1. rhombohedral ScInSe2 in R-3m: a photodiode's simulation (drift-diffusion, with HSE06's gap and carriers and r2SCAN+rVV10's spectrum) bandwidth-efficiency product (BEP) 0.00 GHz, quantum efficiency under 980 nm illumination 0.00 %